formula, symmetry, functional, result
La2SiN2S2, P21/c, r²SCAN+rVV10, conventional cell volume (28 atoms) 571.2 Å³; volume per atom 20.40 Å³
VTiO4, Pmc2_1, MACE-MPA-0 (machine-learned potential), cell volume V (Z = 2) 140.4 Å³; volume per atom 11.70 Å³
In4SbSe3, I4/mmm, PET-MAD-S 1.6 (machine-learned potential), unit-cell volume (Z = 2) 412.9 Å³
SnAu3NaTe4, P-43m, PBEsol, cell volume V 282.6 Å³; number of formula units Z 1
SnCrAgS3, Cmcm, r2SCAN, volume of the conventional unit cell (Z = 4) 506.6 Å³
BeMgK2F6, Fm-3m, r2SCAN, conventional cell volume 446.0 Å³; number of formula units Z 4
Hf5ZrN6, C2/m, MACE-MPA-0 (machine-learned potential), unit cell volume (24 atoms) 281.9 Å³
HgZn7S6Se2, P3m1, PET-OMAD-S (machine-learned potential), cell volume V 330.9 Å³; number of formula units Z 1